According to MACE-MPA-0 (machine-learned potential), triclinic Zn<sub>4</sub>HfSn<sub>3</sub>O<sub>12</sub> (space group P-1) has a unit-cell volume of 229.7 Å³ and a number of formula units Z of 1. According to DFT-LDA, reidite (zirconium(IV) silicate) (space group I4<sub>1</sub>/a) has a unit cell volume (24 atoms) of 229.0 Å³ and a volume per atom of 9.543 Å³. According to SevenNet-0 (machine-learned potential), tetragonal Au<sub>3</sub>BiSe<sub>4</sub> (space group I-42m) (remark: doubtful: it relaxed to a cell whose proportions differ from the given one's by over 8%) has a volume of the conventional unit cell of 455.0 Å³, a number of atoms in the cell of 16 and a volume per atom of 28.44 Å³. According to r2SCAN meta-GGA, tetragonal VTaSi (space group I4/mmm) has a unit cell volume (12 atoms) of 187.0 Å³. At the r2SCAN meta-GGA level, ZrTi5Sn2 (space group I4/mmm) shows a unit cell volume of 298.5 Å³ and a number of formula units Z of 2. At the DFT (PBE) level, tetragonal InScN<sub>2</sub> (space group P-4m2) shows a unit cell volume of 62.01 Å³ and a number of formula units Z of 1. At the MACE-MPA-0 (machine-learned potential) level, tetragonal BaSnNb<sub>2</sub>O<sub>6</sub> (space group P4/mmm) shows a volume of the unit cell (Z = 1) of 141.3 Å³. According to RPBE, rhombohedral Zn<sub>2</sub>In<sub>2</sub>S<sub>5</sub> (space group R3m) has a unit-cell volume (hexagonal axes) of 649.6 Å³ and a number of formula units Z of 3.